| compound | space group | functional | result |
|---|---|---|---|
| trigonal mercury zinc sulfide HgZnS2 | P3m1, trigonal | r²SCAN | unit-cell volume 453.3 Å³; number of atoms in the cell 20; volume per atom 22.67 Å³ |
| L10 NiFe | P4/mmm, tetragonal | AM05 | unit-cell volume (2 atoms) 21.36 Å³; volume per atom 10.68 Å³ |
| cubic beryllium nitride Be3N2 | Ia-3, cubic | r2SCAN+rVV10 | unit-cell volume (80 atoms) 532.8 Å³; volume per atom 6.660 Å³ |
| Mg3HgSe2Te2 | R3m | B1WC | unit-cell volume (hexagonal axes) 711.2 Å³; number of formula units Z 3 |
| Rh2TlP2 | I4/mmm | r2SCAN+rVV10 | unit-cell volume (Z = 2) 195.3 Å³ |
| orthorhombic chromium selenide CrSe | Cmcm, orthorhombic | PET-OMat-S (machine-learned potential) | unit-cell volume 156.7 Å³; number of formula units Z 4; volume per atom 19.59 Å³ |
| hexagonal intermetallic YAl2 | P6/mmm, hexagonal | PBEsol | unit-cell volume 61.47 Å³; number of atoms in the cell 3 |
| tetragonal intermetallic Ti3Cu | P4/mmm, tetragonal | r2SCAN+rVV10 | unit-cell volume 62.18 Å³; number of formula units Z 1; volume per atom 15.55 Å³ |
| orthorhombic intermetallic BaIrIn2 | Cmcm, orthorhombic | r²SCAN | unit-cell volume (Z = 4) 421.4 Å³ |
| Sr2Au2InAg | P1 | AM05 | unit-cell volume (Z = 1) 149.7 Å³ |
| monoclinic Cu4Sb4Se3STe4 | Pm, monoclinic | r2SCAN+D3(BJ) | unit-cell volume (16 atoms) 401.0 Å³ |
| defect chalcopyrite Ga2CdSe4 | - | vdW-DF2 | unit-cell volume (14 atoms) 407.3 Å³ |